## K<sub>2</sub>Cu<sub>2</sub>IrO<sub>6</sub> [#166], 193Ir Mössbauer parameters
DFT-r2SCAN results
Ir isomer shift relative to Ir metal: 0.85 mm/s

## La<sub>2</sub>Ir<sub>2</sub>Ge<sub>2</sub>C [#12], 193Ir Mössbauer parameters
DFT-r2SCAN results
Ir isomer shift relative to Ir metal: 0.39 mm/s